{"formula": "Si: silicon with 1 C, 2 O and 1 H added, and 1 Si removed, structure 50e433", "xc": "PBEsol", "E − E_initial [eV]": -0.45}